Simulation summary

[HSE06] C18H15N5O (space group P-1): theoretical direct gap E_g^dir = 3.40 eV, bandgap calculated with spin–orbit coupling (SOC) = 3.35 eV
[r²SCAN] Hf3SiO8 (space group P-43m) (remark: signs depend on the cell's orientation): piezo coefficient d14 = -17.9 pC/N
[r²SCAN] Pd1 Si3 Y3 (space group Imm2): ρ × λ (worst axis) = 45.2 ×10⁻¹⁶ Ω m², transport spin polarization = 20 %
[r²SCAN] Al2 Co2 Ir2 Mn1 Zr1 (space group P-4m2): electric field gradient V_zz at Co = -1.29 ×10²¹ V/m², size of the Co NMR quadrupolar coupling C_Q = 13.1 MHz, highest-frequency Co NQR line = 2.80 MHz
[r2SCAN+rVV10 shifted to the HSE06 gap] Br1 I1 Pu1 Se2 (space group P-1): zero-frequency electronic refractive index = 2.72, electronic contribution to the dielectric constant = 7.39, refractive index n (λ = 589 nm) = 2.39, long-wavelength Δn = 0.374, birefringence Δn at 589 nm = 0.589, direct-transition absorption onset at α = 1 × 10⁴ cm⁻¹ = 1.05 eV
[r²SCAN] Hf1 Pd5 Sc2 (space group Pbam): DOS at E_F = 0.54 per eV per atom
[r²SCAN] In3AlAs4 (space group P3m1): lowest zone-center optical phonon frequency (negative if imaginary) = 38.37 cm^-1
[r2SCAN+rVV10] Bi2 Si1 Ta3 (space group Cm): mass density = 11.87 g/cm^3, decomposition energy ΔE_d (compound minus competing phases) = 91 meV per atom, crystal binding energy relative to isolated atoms = 6.06 eV/atom, DOS at the Fermi level = 0.48 per eV per atom
[r²SCAN] Pb1 Pd16 Si15 (space group Cm), isolated Pb solute atom: dissolution energy of the dopant = 1.35 eV, enthalpy of solution of the dopant at saturation = 1.35 eV, volume change per dopant atom = 12.3 Å^3, E_b (solute–vacancy) = 0.36 eV
[r²SCAN] Y5Sc4Pd4 (space group I4/m): d(log moment)/d(log volume) = -0.02, bulk modulus under hydrostatic loading = 66.0 GPa
[r²SCAN] ScPt4 (space group Imma): density of states at the Fermi level with spin-orbit coupling = 0.63 per eV per atom, SOC-corrected cohesive energy = 5.73 eV/atom
[r2SCAN+rVV10] Ag1 Am1 Ba1 Se3 (space group Cmcm): average QTAIM charge of Ag = 0.14 e, average QTAIM charge of Ba = 1.46 e, average QTAIM charge of Am = 1.61 e, average QTAIM charge of Se = -1.07 e